C4H3ClO4 (P2_1/c, monoclinic) was studied in r²SCAN+rVV10, where its field gradient Vzz (Cl) equals 36.4 ×10²¹ V/m², its field gradient's asymmetry (Cl) equals 0.20, its quadrupole coupling size (Cl) equals 72.0 MHz and its highest NQR line (Cl) equals 36.2 MHz.
Within r²SCAN, BaSrSi4 (Pnma) is found to have a field gradient Vzz (Ba) of 3.20 ×10²¹ V/m², a field gradient's asymmetry (Ba) of 0.31, a quadrupole coupling size (Ba) of 18.3 MHz, a highest NQR line (Ba) of 9.28 MHz, a field gradient Vzz (Sr) of 2.03 ×10²¹ V/m² and a field gradient's asymmetry (Sr) of 0.50.